Ca2Pd5Zn12 (space group R-3m) was studied in DFT (r2SCAN), where its unit cell volume (hexagonal axes) equals 928.5 Å³, its number of atoms in the cell equals 57 and its volume per atom equals 16.29 Å³.

Within MACE-MPA-0 (machine-learned potential), Sc2In2AlN5 (space group R3m) is found to have a unit cell volume (hexagonal axes) of 344.3 Å³, a number of atoms in the cell of 30 and a volume per atom of 11.48 Å³.